{"formula": "LaS2", "sg": "C2/m", "case": "on the lattice of LaSe2", "xc": "HSE06+BSE", "remark": "doubtful", "lowest direct exciton binding energy [eV]": 0.518, "lowest dipole-allowed exciton energy [eV]": 2.695, "index of refraction at 589 nm (excitons included)": 2.714}
{"formula": "sulfurous anhydride (SO2)", "sg": "Aea2, orthorhombic", "case": "-0.8% strain applied along the [100] axis", "xc": "HSE06+BSE", "lowest direct exciton binding energy [eV]": 4.079, "lowest dipole-allowed exciton energy [eV]": 3.655, "onset energy of strong light absorption (abs. coeff. 10/μm) [eV]": 3.642}
{"formula": "1T-HfS2", "sg": "P-3m1", "case": "+0.75% biaxial strain in the (0001) plane", "xc": "G0W0+BSE", "lowest direct exciton binding energy [eV]": 0.280, "lowest dipole-allowed exciton energy [eV]": 2.780, "index of refraction at 589 nm (excitons included)": 3.162, "experiment": "unstrained HfS2 (P-3m1): refractive index 2.49"}
{"formula": "MoF6", "sg": "Im-3m", "case": "at 6 GPa", "xc": "G0W0+BSE", "lowest direct exciton binding energy [eV]": 4.097, "lowest dipole-allowed exciton energy [eV]": 4.520, "index of refraction at 589 nm (excitons included)": 1.564}
{"formula": "scheelite-type LuVO4", "sg": "I41/a", "xc": "HSE06+BSE", "remark": "doubtful", "lowest direct exciton binding energy [eV]": 0.726, "lowest dipole-allowed exciton energy [eV]": 3.783, "index of refraction at 589 nm (excitons included)": 2.373}
{"formula": "aluminium orthovanadate (AlVO4)", "sg": "Cmcm, orthorhombic", "xc": "HSE06+BSE", "lowest direct exciton binding energy [eV]": 1.573, "lowest dipole-allowed exciton energy [eV]": 3.361, "index of refraction at 589 nm (excitons included)": 2.046}
{"formula": "cadmium carbodiimide (CdCN2)", "sg": "R-3m, rhombohedral", "xc": "HSE06+BSE", "lowest direct exciton binding energy [eV]": 0.407, "index of refraction at 589 nm (excitons included)": 2.132}
{"formula": "LiPO2", "sg": "P2_1/m, monoclinic", "xc": "HSE06+BSE", "lowest direct exciton binding energy [eV]": 1.583, "lowest dipole-allowed exciton energy [eV]": 3.217, "index of refraction at 589 nm (excitons included)": 2.044}
{"formula": "Li2CaI4", "sg": "C2/m", "xc": "HSE06+BSE", "lowest direct exciton binding energy [eV]": 0.827, "lowest dipole-allowed exciton energy [eV]": 4.683, "index of refraction at 589 nm (excitons included)": 2.021}
{"formula": "C14H14N4O6", "sg": "P-1", "case": "-1.5% uniaxial strain along [100]", "xc": "HSE06+BSE", "lowest direct exciton binding energy [eV]": 1.417}
{"formula": "Cs4BiPO5", "sg": "Cm", "xc": "HSE06+BSE", "lowest direct exciton binding energy [eV]": 0.800, "lowest dipole-allowed exciton energy [eV]": 1.901, "onset energy of strong light absorption (abs. coeff. 10/μm) [eV]": 1.793}
{"formula": "LaFCl2", "sg": "P63/mmc", "case": "+1.6% biaxial strain in the (0001) plane, other dimensions held", "xc": "HSE06+BSE", "remark": "doubtful", "lowest direct exciton binding energy [eV]": 1.449, "lowest dipole-allowed exciton energy [eV]": 4.736, "index of refraction at 589 nm (excitons included)": 1.830}
{"formula": "C3H9ClSn", "sg": "P2_1/m, monoclinic", "case": "pressure: 4 GPa", "xc": "HSE06+BSE", "lowest direct exciton binding energy [eV]": 1.252, "lowest dipole-allowed exciton energy [eV]": 5.134, "index of refraction at 589 nm (excitons included)": 1.907}
{"formula": "tetragonal silicon(IV) sulfide", "xc": "HSE06+BSE", "lowest direct exciton binding energy [eV]": 0.346, "lowest dipole-allowed exciton energy [eV]": 4.080, "index of refraction at 589 nm (excitons included)": 2.486}
{"formula": "fcc argon", "sg": "Fm-3m, cubic", "xc": "HSE06+BSE", "lowest direct exciton binding energy [eV]": 2.460, "lowest dipole-allowed exciton energy [eV]": 7.738, "index of refraction at 589 nm (excitons included)": 1.397, "experiment": "exciton binding energy 2.1 eV (solid, single crystal, n=1 Frenkel exciton), refractive index 1.29 (solid, at 488 nm, 60 K)"}
{"formula": "magnesium monoxide (MgO)", "xc": "G0W0+BSE", "lowest direct exciton binding energy [eV]": 0.624, "lowest dipole-allowed exciton energy [eV]": 7.338, "index of refraction at 589 nm (excitons included)": 1.732, "experiment": "exciton binding energy 80 meV, refractive index 1.7 (approximate)"}
{"formula": "K2TlPO4", "sg": "Imm2, orthorhombic", "xc": "G0W0+BSE", "lowest direct exciton binding energy [eV]": 0.873, "lowest dipole-allowed exciton energy [eV]": 4.996, "index of refraction at 589 nm (excitons included)": 1.851}
{"formula": "WMoS3Se", "case": "sheet, -2% uniaxial strain in its plane, at right angles to a shortest lattice vector", "xc": "G0W0+BSE", "lowest direct exciton binding energy [eV]": 0.571, "lowest dipole-allowed exciton energy [eV]": 2.105}
{"formula": "C2H6Zn", "sg": "P2_1/c, monoclinic", "case": "pressure: 2 GPa", "xc": "HSE06+BSE", "lowest direct exciton binding energy [eV]": 0.978, "lowest dipole-allowed exciton energy [eV]": 4.692, "index of refraction at 589 nm (excitons included)": 1.942}
{"formula": "C2H5NO2", "sg": "P2_1, monoclinic", "case": "pressure: 4 GPa", "xc": "HSE06+BSE", "lowest direct exciton binding energy [eV]": 3.240, "lowest dipole-allowed exciton energy [eV]": 5.805, "index of refraction at 589 nm (excitons included)": 1.761}
{"formula": "germanium(IV) oxide (GeO2)", "sg": "I-42d, tetragonal", "xc": "HSE06+BSE", "lowest direct exciton binding energy [eV]": 1.065, "lowest dipole-allowed exciton energy [eV]": 4.853, "index of refraction at 589 nm (excitons included)": 1.737, "experiment": "GeO2 (hexagonal, P3121): refractive index 1.71"}
{"formula": "methane (CH4)", "sg": "C2/c, monoclinic", "case": "pressure: 8 GPa", "xc": "HSE06+BSE", "lowest direct exciton binding energy [eV]": 1.023, "lowest dipole-allowed exciton energy [eV]": 8.963, "index of refraction at 589 nm (excitons included)": 1.683}
{"formula": "GaPbIO6", "sg": "P312, trigonal", "xc": "G0W0+BSE", "lowest direct exciton binding energy [eV]": 0.528, "lowest dipole-allowed exciton energy [eV]": 4.342, "index of refraction at 589 nm (excitons included)": 2.009}